{"compound": "gold chromium oxide (AuCrO4)", "space_group": "#2", "system": "temperature: 300, mass of: Au, mass: 63.5", "method": "Boltzmann equation in r2SCAN+U, with Au's mass set to 63.5", "remark": "without scattering by spins", "directionally averaged κL at 300 K from the r2SCAN+U phonon BTE with one element's mass altered [W/m-K]": 11.93, "largest principal value of the r2SCAN+U BTE lattice thermal conductivity tensor at 300 K after mass substitution on one element [W/m-K]": 14.88, "r2SCAN+U BTE phonon thermal conductivity κph in the direction of poorest heat conduction at 300 K, with one element's atomic mass changed [W/m-K]": 7.05, "lattice thermal conductivity anisotropy ratio κ_max/κ_min at 300 K (BTE, r2SCAN+U, one element's mass changed)": 2.11, "average isotopically pure lattice thermal conductivity at 300 K (BTE, r2SCAN+U, atomic mass of one element modified) [W/m-K]": 11.95, "a-axis phonon thermal conductivity κph at T = 300 K (Boltzmann transport, r2SCAN with Hubbard U, one element's mass artificially changed) [W/m-K]": 10.65}